Formula; Symmetry; Case; Method; Remark; Defect formation enthalpy with the Fermi energy at midgap [eV]
monoclinic InAl2P3; Cc; V(In) center, in the growth regime where the defect forms most readily; r2SCAN with HSE06 band edges; further charges may be stable; 3.41
trigonal Ra2SrSe3; P-3m1; Br(Se) center, Wyckoff position 1b at (0, 0, 0.5), most favourable chemical potential limit for the defect; r2SCAN+rVV10 with HSE06 band edges; -; -1.28